Computed values

## cubic AlAs (110) grown on tetragonal ZnGeAs₂ (110)
r²SCAN+rVV10 results
remark: not checked against measurements
valence band offset ΔE_v (positive if lower in the substrate): -0.62 eV
conduction band offset ΔE_c (positive if lower in the substrate): 0.45 eV